{"compound": "Ga2Pt4ScY", "space_group": "No. 187", "method": "r2SCAN", "unscreened plasma energy of free electrons [eV]": 4.72, "least unscreened plasma energy over polarisations [eV]": 3.50, "lowest plasmon [eV]": 13.08, "plasmonic quality −ε1/ε2 at 633 nm": 0.11, "sunlight absorbed by an opaque piece [%]": 41, "daylight through a 10 nm film [%]": 33}
{"compound": "BaPt4Si12", "space_group": "Im-3", "method": "r2SCAN", "unscreened plasma energy of free electrons [eV]": 3.93, "lowest plasmon [eV]": 16.07, "plasmonic quality −ε1/ε2 at 633 nm": 0.21, "sunlight absorbed by an opaque piece [%]": 38, "daylight through a 10 nm film [%]": 36, "mean interband ε2 from 800 to 2500 nm": 50}
{"compound": "Fe6GaSi", "space_group": "P4/mmm", "method": "r2SCAN", "unscreened plasma energy of free electrons [eV]": 3.99, "least unscreened plasma energy over polarisations [eV]": 3.93, "lowest plasmon [eV]": 19.32, "plasmonic quality −ε1/ε2 at 633 nm": 0.39, "sunlight absorbed by an opaque piece [%]": 37, "daylight through a 10 nm film [%]": 20}
{"compound": "MgPdPt", "space_group": "Pm", "method": "r2SCAN", "unscreened plasma energy of free electrons [eV]": 5.54, "least unscreened plasma energy over polarisations [eV]": 4.52, "plasmonic quality −ε1/ε2 at 633 nm": 0.67, "sunlight absorbed by an opaque piece [%]": 33, "daylight through a 10 nm film [%]": 29, "width of hyperbolic range [eV]": 0.00}
{"compound": "ScTe5", "space_group": "No. 63", "method": "r2SCAN+rVV10", "unscreened plasma energy of free electrons [eV]": 3.75, "least unscreened plasma energy over polarisations [eV]": 0.39, "lowest plasmon [eV]": 17.32, "plasmonic quality −ε1/ε2 at 633 nm": 0.30, "sunlight absorbed by an opaque piece [%]": 49}
{"compound": "Ta4Ge2C", "space_group": "No. 55", "method": "r2SCAN", "unscreened plasma energy of free electrons [eV]": 3.49, "least unscreened plasma energy over polarisations [eV]": 3.15, "lowest plasmon [eV]": 20.94, "sunlight absorbed by an opaque piece [%]": 47, "daylight through a 10 nm film [%]": 23, "width of hyperbolic range [eV]": 0.00}
{"compound": "Pd9ScY2", "space_group": "No. 123", "method": "r2SCAN", "unscreened plasma energy of free electrons [eV]": 4.44, "least unscreened plasma energy over polarisations [eV]": 4.31, "lowest plasmon [eV]": 9.11, "sunlight absorbed by an opaque piece [%]": 49, "daylight through a 10 nm film [%]": 16, "width of hyperbolic range [eV]": 0.00}
{"compound": "Mg4InSn4", "space_group": "I4/m", "method": "r2SCAN", "unscreened plasma energy of free electrons [eV]": 6.67, "least unscreened plasma energy over polarisations [eV]": 6.16, "lowest plasmon [eV]": 12.58, "plasmonic quality −ε1/ε2 at 633 nm": 1.5, "sunlight absorbed by an opaque piece [%]": 16, "daylight through a 10 nm film [%]": 15}
{"compound": "Al2AuSr", "space_group": "No. 63", "method": "r2SCAN", "unscreened plasma energy of free electrons [eV]": 3.56, "least unscreened plasma energy over polarisations [eV]": 2.55, "lowest plasmon [eV]": 12.93, "plasmonic quality −ε1/ε2 at 633 nm": 0.42, "sunlight absorbed by an opaque piece [%]": 38, "daylight through a 10 nm film [%]": 33}
{"compound": "Au6Pd2Ta", "space_group": "No. 12", "method": "r2SCAN", "unscreened plasma energy of free electrons [eV]": 3.75, "least unscreened plasma energy over polarisations [eV]": 3.53, "sunlight absorbed by an opaque piece [%]": 40, "daylight through a 10 nm film [%]": 14, "width of hyperbolic range [eV]": 0.00, "mean interband ε2 from 800 to 2500 nm": 35}
{"compound": "Y3PtTe", "space_group": "P21/m", "method": "r2SCAN+rVV10", "unscreened plasma energy of free electrons [eV]": 1.75, "least unscreened plasma energy over polarisations [eV]": 1.45, "lowest plasmon [eV]": 13.75, "plasmonic quality −ε1/ε2 at 633 nm": 0.07, "sunlight absorbed by an opaque piece [%]": 51, "daylight through a 10 nm film [%]": 38}
{"compound": "In4NaRb", "space_group": "No. 191", "method": "r2SCAN", "unscreened plasma energy of free electrons [eV]": 3.22, "least unscreened plasma energy over polarisations [eV]": 2.46, "lowest plasmon [eV]": 9.83, "sunlight absorbed by an opaque piece [%]": 47, "daylight through a 10 nm film [%]": 15, "width of hyperbolic range [eV]": 0.00}
{"compound": "Cu3RuLa4", "space_group": "No. 123", "method": "r2SCAN", "unscreened plasma energy of free electrons [eV]": 4.13, "least unscreened plasma energy over polarisations [eV]": 3.26, "lowest plasmon [eV]": 10.70, "sunlight absorbed by an opaque piece [%]": 41, "daylight through a 10 nm film [%]": 25, "width of hyperbolic range [eV]": 0.00}
{"compound": "Rh9La2Ba", "space_group": "No. 166", "method": "r2SCAN", "unscreened plasma energy of free electrons [eV]": 3.45, "least unscreened plasma energy over polarisations [eV]": 2.90, "lowest plasmon [eV]": 10.42, "plasmonic quality −ε1/ε2 at 633 nm": 0.36, "sunlight absorbed by an opaque piece [%]": 35, "daylight through a 10 nm film [%]": 19}
{"compound": "Pd7Mg4Si6", "space_group": "No. 229", "method": "r2SCAN", "unscreened plasma energy of free electrons [eV]": 2.53, "lowest plasmon [eV]": 17.94, "plasmonic quality −ε1/ε2 at 633 nm": 0.35, "sunlight absorbed by an opaque piece [%]": 37, "daylight through a 10 nm film [%]": 19, "mean interband ε2 from 800 to 2500 nm": 43}
{"compound": "Au5Ge2Sb2", "space_group": "C2/m", "method": "r2SCAN", "unscreened plasma energy of free electrons [eV]": 4.60, "least unscreened plasma energy over polarisations [eV]": 3.42, "lowest plasmon [eV]": 12.55, "plasmonic quality −ε1/ε2 at 633 nm": 0.25, "sunlight absorbed by an opaque piece [%]": 35, "daylight through a 10 nm film [%]": 21}